Crystal; Symmetry; Method; Result
Sc3Se5; C2/m; r2SCAN+rVV10; "conventional cell volume 760.0 Å³; number of atoms in the cell 32; volume per atom 23.75 Å³"
Hf3Pt; Cmcm, orthorhombic; r2SCAN meta-GGA; "conventional cell volume 330.4 Å³; number of formula units Z 4; volume per atom 20.65 Å³"